formula, space group, theory, result
Ta3Ni4Be3Si2, C2/m, r²SCAN, unit cell volume 281.0 Å³; number of atoms in the cell 24
Rb2SiAs2, Ibam, GGA-PBE, unit cell volume 669.8 Å³; number of atoms in the cell 20
Ge2TeSe, P2_1/m, r2SCAN+rVV10, unit cell volume 210.3 Å³; number of formula units Z 2; volume per atom 26.29 Å³
Sr3Co2O5Cl2, Immm, GGA-PBE, unit cell volume (24 atoms) 383.3 Å³